Calculated properties

cubic PbRu (Pm-3m) | WC | computed band gap 0.00 eV
CsNaS3 (Cmc21) | r2SCAN+rVV10 | computed band gap 1.72 eV
monoclinic O6PdSr2Zr (P21/c) | r2SCAN | computed band gap 1.62 eV
rhombohedral CSn (R3m) | HSE06 | computed band gap 1.64 eV